Simulation summary

When holes in ScInO3 (R-3) is calculated with HSE06+SOC, the maximum power factor divided by relaxation time at 300 K is 43 ×10¹⁰ W/(m K² s), the maximum power factor divided by relaxation time at 600 K is 55 ×10¹⁰ W/(m K² s) and the maximum power factor divided by relaxation time at 900 K is 56 ×10¹⁰ W/(m K² s).
When electrons in ordered ZnGe0.5Si0.5As2 (#121) is calculated with HSE06+SOC, the peak thermoelectric power factor per relaxation time at 600 K for a thermopower magnitude of 100 μV/K or more is 12 ×10¹⁰ W/(m K² s) and the peak thermoelectric power factor per relaxation time at 900 K for a thermopower magnitude of 100 μV/K or more is 25 ×10¹⁰ W/(m K² s).
When electrons in LiZnSb (F-43m) is calculated with r2SCAN+SOC (remark: The undoped crystal's own electrons and holes change the coefficient by 10 μV/K or more up to 10¹⁸ per cm³ at 900 K, and the second set's often at heavier doping and lower temperature too. Those values hang on the gap, and on giving electrons and holes the same relaxation time. r2SCAN usually makes a gap too narrow. HSE06 gives these bands a gap of 1.17 eV), the maximum power factor divided by relaxation time at 300 K is 35 ×10¹⁰ W/(m K² s), the maximum power factor divided by relaxation time at 600 K is 120 ×10¹⁰ W/(m K² s) and the maximum power factor divided by relaxation time at 900 K is 210 ×10¹⁰ W/(m K² s).
We ran HSE06+SOC on holes in In2Sn2O7 (#227) and found that its maximum power factor divided by relaxation time at 300 K is 19 ×10¹⁰ W/(m K² s), its maximum power factor divided by relaxation time at 600 K is 46 ×10¹⁰ W/(m K² s) and its maximum power factor divided by relaxation time at 900 K is 63 ×10¹⁰ W/(m K² s).
We ran r2SCAN+SOC on holes in LiBaGe2 (#62) (remark: The undoped crystal's own electrons and holes change the coefficient by 10 μV/K or more up to 10²¹ per cm³ at 300 K, up to 10²¹ at 600 K and up to 10²¹ at 900 K, and the second set's often at heavier doping and lower temperature too. Those values hang on the overlap, and on giving electrons and holes the same relaxation time. r2SCAN can close a real gap. HSE06 gives these bands no gap) and found that its maximum power factor divided by relaxation time at 300 K is 0.014 ×10¹⁰ W/(m K² s), its maximum power factor divided by relaxation time at 600 K is 0.081 ×10¹⁰ W/(m K² s) and its maximum power factor divided by relaxation time at 900 K is 0.34 ×10¹⁰ W/(m K² s).
We ran r2SCAN+SOC on holes in monoclinic bismuth titanate (remark: The holes are so heavy that they may hop rather than move in bands, which the calculation assumes) and found that its maximum power factor divided by relaxation time at 300 K is 7.0 ×10¹⁰ W/(m K² s), its maximum power factor divided by relaxation time at 600 K is 8.7 ×10¹⁰ W/(m K² s) and its maximum power factor divided by relaxation time at 900 K is 10 ×10¹⁰ W/(m K² s).
We ran r2SCAN+SOC on holes in SrY2O4 (Fd-3m) and found that its maximum power factor divided by relaxation time at 300 K is 35 ×10¹⁰ W/(m K² s), its maximum power factor divided by relaxation time at 600 K is 49 ×10¹⁰ W/(m K² s) and its maximum power factor divided by relaxation time at 900 K is 50 ×10¹⁰ W/(m K² s).
We ran r2SCAN+SOC on electrons in BaTa2O3(PO4)2 (#166) and found that its maximum power factor divided by relaxation time at 300 K is 11 ×10¹⁰ W/(m K² s), its maximum power factor divided by relaxation time at 600 K is 33 ×10¹⁰ W/(m K² s) and its maximum power factor divided by relaxation time at 900 K is 52 ×10¹⁰ W/(m K² s).
When holes in BiMg2GaO6 (R3) is calculated with r2SCAN+SOC, the maximum power factor divided by relaxation time at 300 K is 23 ×10¹⁰ W/(m K² s), the maximum power factor divided by relaxation time at 600 K is 37 ×10¹⁰ W/(m K² s) and the maximum power factor divided by relaxation time at 900 K is 38 ×10¹⁰ W/(m K² s).
When electrons in La3CuSnSe7 (P63) is calculated with r2SCAN+SOC, the maximum power factor divided by relaxation time at 300 K is 8.3 ×10¹⁰ W/(m K² s), the maximum power factor divided by relaxation time at 600 K is 17 ×10¹⁰ W/(m K² s) and the maximum power factor divided by relaxation time at 900 K is 20 ×10¹⁰ W/(m K² s).
When electrons in CsHgBr3 (#152) is calculated with HSE06+SOC, the maximum power factor divided by relaxation time at 300 K is 2.8 ×10¹⁰ W/(m K² s), the maximum power factor divided by relaxation time at 600 K is 7.8 ×10¹⁰ W/(m K² s) and the maximum power factor divided by relaxation time at 900 K is 15 ×10¹⁰ W/(m K² s).
We ran r2SCAN+SOC on electrons in LaBiO4 (#15) and found that its maximum power factor divided by relaxation time at 300 K is 2.7 ×10¹⁰ W/(m K² s), its maximum power factor divided by relaxation time at 600 K is 7.1 ×10¹⁰ W/(m K² s) and its maximum power factor divided by relaxation time at 900 K is 12 ×10¹⁰ W/(m K² s).